{"formula": "tetragonal Ir2Pt12Rh", "sg": "I4/m, No. 87", "xc": "r²SCAN", "conventional cell volume (30 atoms) [Å³]": 452.5, "volume per atom [Å³]": 15.08}
{"formula": "monoclinic SbScSe2Te", "sg": "Cm, No. 8", "xc": "HSE06+D3", "cell volume (Z = 6) [Å³]": 827.7}
{"formula": "monoclinic As2MgO8Sn", "sg": "C2/m, No. 12", "xc": "r²SCAN", "conventional cell volume [Å³]": 294.2, "number of atoms in the cell": 24}
{"formula": "LaRhPdAu", "sg": "Pmmm", "xc": "PET-OMAD-S (machine-learned potential)", "unit cell volume (Z = 1) [Å³]": 73.80, "volume per atom [Å³]": 18.45}
{"formula": "trigonal Ag4Au3Co2In3", "sg": "P3m1, No. 156", "xc": "r²SCAN", "unit cell volume [Å³]": 214.2, "number of atoms in the cell": 12}
{"formula": "monoclinic Ca2O8Zr3", "sg": "C2/m, No. 12", "xc": "r²SCAN", "conventional cell volume (26 atoms) [Å³]": 372.1, "volume per atom [Å³]": 14.31}
{"formula": "TiSi2-type titanium digermanide", "xc": "PET-MAD-S 1.6 (machine-learned potential)", "volume of the conventional unit cell (24 atoms) [Å³]": 382.4}
{"formula": "orthorhombic C3Si2Zr", "sg": "Pmm2, No. 25", "xc": "PET-MAD-S 1.6 (machine-learned potential)", "cell volume (Z = 2) [Å³]": 146.4}